We ran r2SCAN on PbLuCuSe3 (Cmcm) and found that its electron density-of-states effective mass is 2.031 m₀, its electron effective mass in the lightest direction is 0.42 m₀, its m*e along the heaviest axis is 0.726 m₀, its energy of the next band above the CBM at the same k-point, relative to the CBM is 0.85 eV, its hole density-of-states effective mass is 1.284 m₀ and its lowest hole effective mass in any crystal direction is 0.448 m₀.
We ran r2SCAN+D4 on Cl4O5W2Zn (I-4m2) and found that its electron density-of-states effective mass is 0.75 m₀, its minimum energy separation to the next conduction band for states near the CBM is 0.03 eV, its electron effective mass in the lightest direction is 0.19 m₀, its energy of the next band above the CBM at the same k-point, relative to the CBM is 0.03 eV, its hole density-of-states effective mass is 7.37 m₀ and its minimum VB1–VB2 splitting over states near the VBM is 0.00 eV.
We ran r2SCAN on Dion–Jacobson Ba2CsO10Ta3 and found that its electron density-of-states effective mass is 0.86 m₀, its electron effective mass in the lightest direction is 0.30 m₀, its energy of the next band above the CBM at the same k-point, relative to the CBM is 0.72 eV, its hole density-of-states effective mass is 3.62 m₀, its lowest hole effective mass in any crystal direction is 1.31 m₀ and its energy separation between the highest and second-highest valence bands at the VBM k-point is 0.00 eV.
When Ca3AsN (Pnma) is calculated with r2SCAN, the electron density-of-states effective mass is 0.58 m₀, the electron effective mass in the lightest direction is 0.32 m₀, the m*e along the heaviest axis is 0.59 m₀, the energy of the next band above the CBM at the same k-point, relative to the CBM is 0.03 eV, the hole density-of-states effective mass is 0.62 m₀ and the lowest hole effective mass in any crystal direction is 0.45 m₀.
We ran r2SCAN on CdLiNaO2 (P3m1) and found that its electron density-of-states effective mass is 0.30 m₀, its electron effective mass in the lightest direction is 0.27 m₀, its m*e along the heaviest axis is 0.33 m₀, its hole density-of-states effective mass is 4.89 m₀, its lowest hole effective mass in any crystal direction is 2.46 m₀ and its maximum eigenvalue of the hole effective-mass tensor is 6.23 m₀.
When AuLi10N3 (P-6m2) is calculated with r2SCAN+rVV10, the electron density-of-states effective mass is 0.30 m₀, the electron effective mass in the lightest direction is 0.09 m₀, the m*e along the heaviest axis is 0.62 m₀, the energy of the next band above the CBM at the same k-point, relative to the CBM is 1.26 eV, the hole density-of-states effective mass is 3.95 m₀ and the lowest hole effective mass in any crystal direction is 1.26 m₀.
We ran r2SCAN on rock-salt chromium nitride and found that its electron density-of-states effective mass is 0.54 m₀, its electron effective mass in the lightest direction is 0.22 m₀, its m*e along the heaviest axis is 0.22 m₀, its energy of the next band above the CBM at the same k-point, relative to the CBM is 0.09 eV, its hole density-of-states effective mass is 2.89 m₀ and its lowest hole effective mass in any crystal direction is 1.04 m₀.
When thortveitite-type scandium pyrogermanate is calculated with r2SCAN, the electron density-of-states effective mass is 2.78 m₀, the electron effective mass in the lightest direction is 1.73 m₀, the m*e along the heaviest axis is 3.45 m₀, the energy of the next band above the CBM at the same k-point, relative to the CBM is 0.53 eV, the hole density-of-states effective mass is 11.81 m₀ and the lowest hole effective mass in any crystal direction is 4.13 m₀.
When GePtS (Pca2_1) is calculated with r2SCAN+rVV10, the electron density-of-states effective mass is 0.68 m₀, the electron effective mass in the lightest direction is 0.22 m₀, the m*e along the heaviest axis is 0.38 m₀, the energy of the next band above the CBM at the same k-point, relative to the CBM is 0.66 eV, the hole density-of-states effective mass is 1.21 m₀ and the lowest hole effective mass in any crystal direction is 0.31 m₀.
We ran r2SCAN on Pb2GaNbO6 (R3m) and found that its electron density-of-states effective mass is 3.22 m₀, its electron effective mass in the lightest direction is 1.43 m₀, its m*e along the heaviest axis is 1.52 m₀, its energy of the next band above the CBM at the same k-point, relative to the CBM is 0.00 eV, its hole density-of-states effective mass is 1.47 m₀ and its lowest hole effective mass in any crystal direction is 0.88 m₀.
When defect chalcopyrite mercury thiogallate is calculated with r2SCAN, the electron density-of-states effective mass is 0.22 m₀, the electron effective mass in the lightest direction is 0.20 m₀, the m*e along the heaviest axis is 0.29 m₀, the energy of the next band above the CBM at the same k-point, relative to the CBM is 1.98 eV, the hole density-of-states effective mass is 3.24 m₀ and the lowest hole effective mass in any crystal direction is 1.13 m₀.
We ran r2SCAN+rVV10 on Ag2InS4Sc (R-3m) and found that its electron density-of-states effective mass is 0.71 m₀, its electron effective mass in the lightest direction is 0.26 m₀, its m*e along the heaviest axis is 0.52 m₀, its energy of the next band above the CBM at the same k-point, relative to the CBM is 0.93 eV, its hole density-of-states effective mass is 3.90 m₀ and its lowest hole effective mass in any crystal direction is 0.64 m₀.
We ran r2SCAN+rVV10 on NaSnSb (P63mc) and found that its electron density-of-states effective mass is 0.78 m₀, its electron effective mass in the lightest direction is 0.21 m₀, its m*e along the heaviest axis is 0.31 m₀, its energy of the next band above the CBM at the same k-point, relative to the CBM is 1.33 eV, its hole density-of-states effective mass is 2.75 m₀ and its lowest hole effective mass in any crystal direction is 0.14 m₀.
When N21Si17 (C2/m) is calculated with r2SCAN, the electron density-of-states effective mass is 1.73 m₀, the electron effective mass in the lightest direction is 0.88 m₀, the energy of the next band above the CBM at the same k-point, relative to the CBM is 0.23 eV, the hole density-of-states effective mass is 6.24 m₀, the lowest hole effective mass in any crystal direction is 1.73 m₀ and the energy separation between the highest and second-highest valence bands at the VBM k-point is 0.00 eV.
We ran r2SCAN on LiGaGe-type lithium zinc antimonide and found that its electron density-of-states effective mass is 0.94 m₀, its electron effective mass in the lightest direction is 0.22 m₀, its m*e along the heaviest axis is 0.73 m₀, its energy of the next band above the CBM at the same k-point, relative to the CBM is 0.48 eV, its hole density-of-states effective mass is 0.50 m₀ and its lowest hole effective mass in any crystal direction is 0.10 m₀.
We ran r2SCAN on GaLiN4Si2 (Pc) and found that its electron density-of-states effective mass is 0.38 m₀, its electron effective mass in the lightest direction is 0.31 m₀, its m*e along the heaviest axis is 0.45 m₀, its energy of the next band above the CBM at the same k-point, relative to the CBM is 1.44 eV, its hole density-of-states effective mass is 4.08 m₀ and its lowest hole effective mass in any crystal direction is 1.08 m₀.